First-principles data

Q: What does DFT (r2SCAN) give for the lanthanum silver arsenide LaAgAs (No. 194)?
A: The convex hull distance ΔE_hull is 305 meV/atom, the cohesive energy is 4.14 eV per atom, the D(EF) is 0.81 per eV per atom, the unrenormalised electronic heat capacity coefficient is 5.73 mJ/(mol K²) and the mass density is 7.44 g/cm^3.

Task: estimate the DFT (r2SCAN) result for Y₄MgPd₅ intermetallic (No. 123).
Answer: convex hull distance ΔE_hull 36 meV/atom, cohesive energy 4.71 eV per atom, D(EF) 0.46 per eV per atom, unrenormalised electronic heat capacity coefficient 10.7 mJ/(mol K²) and mass density 7.44 g/cm^3